First-principles data

CuAlSeS [I212121] / DFT-r2SCAN / cell volume V (16 atoms): 317.9 Å³ / volume per atom: 19.87 Å³
ordered AlP0.6Sb0.4 [R3m] / DFT-r2SCAN / conventional cell volume (hexagonal axes, 30 atoms): 715.3 Å³
CuSnBi [F-43m] / PET-OMAD-S (machine-learned potential) / volume of the conventional unit cell: 284.9 Å³ / number of atoms in the cell: 12
ordered TiIn0.2Al0.8 [P4/mmm] / DFT-r2SCAN / unit cell volume: 166.3 Å³ / number of atoms in the cell: 10
K2Ge2H4ICl [Pm] / vdW-DF-cx / volume of the conventional unit cell (10 atoms): 234.1 Å³
CdCl2-type CoCl2 / PET-OMATPES (a learned potential that was trained on r2SCAN), at its own relaxed structure and not DFT's / unit cell volume (hexagonal axes): 196.2 Å³ / number of formula units Z: 3
ThPtAl4 [Cmcm] / DFT-r2SCAN / volume of the conventional unit cell (24 atoms): 458.6 Å³
HfAl2C2 [P3m1] / DFT-PBEsol / volume of the conventional unit cell (10 atoms): 131.1 Å³
Nb2In7C [R3m] / DFT-r2SCAN / unit-cell volume (hexagonal axes, 30 atoms): 660.0 Å³ / volume per atom: 22.00 Å³
TiNbVSi6 [P2] / DFT-r2SCAN / volume of the conventional unit cell (Z = 1): 123.4 Å³
Cs2MoOCl5 [I4mm] / DFT-PBEsol / cell volume: 521.6 Å³ / number of atoms in the cell: 18
Cs3Tl(TeO3)2 [Cm] / DFT-HSE06 / unit cell volume: 619.9 Å³ / number of formula units Z: 2
K2LiInP2 [Ibam] / r2SCAN+rVV10 / cell volume: 594.2 Å³ / number of formula units Z: 4 / volume per atom: 24.76 Å³
Na2CdO2 [P21/c] / DFT-r2SCAN / unit cell volume: 300.0 Å³ / number of atoms in the cell: 20
baddeleyite-type TiO2 [P21/c] / DFT-PBE / unit cell volume: 119.6 Å³ / number of atoms in the cell: 12 / volume per atom: 9.970 Å³
BiGaO3 [R-3] / DFT (LDA) (remark: doubtful: it relaxed to a cell whose proportions differ from the given one's by over 8%) / conventional cell volume (hexagonal axes): 403.9 Å³ / number of formula units Z: 6
SbH3 [P213] / r2SCAN+D4 / unit-cell volume: 284.5 Å³ / number of atoms in the cell: 16 / volume per atom: 17.78 Å³
SrAl2Ge2O8 [P-3] / SevenNet-l3i5 (machine-learned potential) / conventional cell volume (Z = 1): 196.4 Å³
bcc Ar / HSE06+D3 / unit cell volume: 87.93 Å³ / number of atoms in the cell: 2 / volume per atom: 43.97 Å³
Pb2Pt3Se6 [P3m1] / DFT-HSE06 / unit-cell volume (Z = 1): 283.8 Å³
CuGaSSe [P3m1] / DFT-PBE / volume of the conventional unit cell (4 atoms): 86.09 Å³
Zn2PBr [I-42d] / DFT-HSE06 / unit cell volume (16 atoms): 384.3 Å³
CsLaS2 [R3m] / DFT-r2SCAN / unit cell volume (hexagonal axes): 395.6 Å³ / number of formula units Z: 3
Li2IrSn [F-43m] / DFT-r2SCAN / conventional cell volume (16 atoms): 242.9 Å³
Sn4GeSiO8 [P3m1] / SevenNet-0 (machine-learned potential) / unit cell volume: 240.0 Å³ / number of formula units Z: 1
zinc-blende BP / LAK / cell volume: 94.47 Å³ / number of formula units Z: 4
SiBr [P-3m1] / DFT-r2SCAN / volume of the unit cell (4 atoms): 112.0 Å³
HfTi2SnS8 [P3m1] / MACE-MPA-0+D3(BJ) (machine-learned potential) / unit cell volume (12 atoms): 246.9 Å³
In2PbSnBi2 [P-6m2] / DFT-r2SCAN / unit cell volume: 179.8 Å³ / number of formula units Z: 1
SrZn2Cl6 [C2/m] / SevenNet-0+D3(BJ) (machine-learned potential) / unit cell volume: 493.3 Å³ / number of atoms in the cell: 18
Mg2In2BrCl5 [I4/mmm] / DFT-r2SCAN / conventional cell volume (20 atoms): 508.0 Å³ / volume per atom: 25.40 Å³
CSi4 [Imm2] / DFT-PBEsol / volume of the unit cell (20 atoms): 308.6 Å³